- Sr3In2P4 (space group Pnnm), (110) surface, ending in P over In, Sr and P: r²SCAN+rVV10 height of occupied surface states above the valence-band maximum (VBM) 0.29 eV, half the trace of the surface stress tensor (tensile positive) 0.1 N/m
- Na5VO5 (space group Pbcm, #57), (1 1 1) facet, a half layer of Na4O2 termination above 2 Na: DFT (r2SCAN) height of occupied surface states above the valence-band maximum (VBM) 0.43 eV, surface LUMO depth below the bulk conduction band minimum 0.11 eV, half the trace of the surface stress tensor (tensile positive) -0.2 N/m
- juangodoyite Na2Cu(CO3)2 (space group P21/c), (100) surface, ending in NaO over O: DFT (r2SCAN) height of occupied surface states above the valence-band maximum (VBM) 0.21 eV, half the trace of the surface stress tensor (tensile positive) -0.4 N/m
- X2-yttrium orthosilicate, (1 0 -1) facet, O termination above O and Y: DFT (r2SCAN) height of occupied surface states above the valence-band maximum (VBM) 0.42 eV, surface LUMO depth below the bulk conduction band minimum 0.21 eV, half the trace of the surface stress tensor (tensile positive) 1.0 N/m